First-principles data

| compound | space group | case | theory | result |
|---|---|---|---|---|
| hexagonal HoCuGe | P6₃/mmc, No. 194 | - | r2SCAN | perceptual lightness L* 78; CIELAB a* 3; CIELAB b* 17; CIE 1976 a,b chroma 17 |
| orthorhombic Mn₂Fe₃Al₃ | Immm, No. 71 | (114)-oriented surface | r2SCAN | surface energy γ 1.7 J m⁻² |
| monoclinic Sr₂(SeO₄)F₂ | C2/c, No. 15 | 600 K | r2SCAN | size of cubic forces relative to harmonic forces in per cent for classical thermal motion 24; 4ph percentage of the scattering rate of heat-carrying modes 21; percentage contribution of tunneling to thermal conductivity 36 |
| rhombohedral Zr₆MoIn | R3̄, No. 148 | - | r2SCAN | shear modulus G 43.1 GPa; Young modulus 113 GPa; lateral contraction ratio ν 0.31; D_calc 7.17 g cm⁻³; hydrostatic bulk modulus 97.2 GPa; elastic anisotropy index Aᵁ 0.08 |